Task: estimate the rMS-RPBEl result for Al substituting for Ta (Al_Ta) (site 1 of 2) in 4Hb-TaS2 (1 in 12) (remark: doubtful: it includes the strain energy of another functional's geometry).
Answer: substitutional energy 0.7 eV

Q: What does r2SCAN+U+rVV10 give for γ-FeO(OH) (space group Cmc2_1, #36) (at 600 K)?
A: The cubic force at classical thermal amplitudes (% of harmonic) is 27, the 100 × τ_4ph⁻¹/τ_total⁻¹ for heat-carrying modes is 13 and the percent of lattice heat conduction due to interband phonon tunneling is 6.

Task: estimate the a dielectric-dependent hybrid + spin-orbit coupling result for the KTaO3/BaTiO3 heterojunction (substrate: KTaO3(001)).
Answer: valence band step from BaTiO3 to KTaO3 -0.364 eV, calculated Eg(KTaO3) 3.775 eV and calculated Eg(BaTiO3) 3.197 eV

Task: estimate the r²SCAN result for ScAlTeO6 (space group P4_2nm, #102).
Answer: rigidity modulus 114 GPa and elastic modulus (E) 290 GPa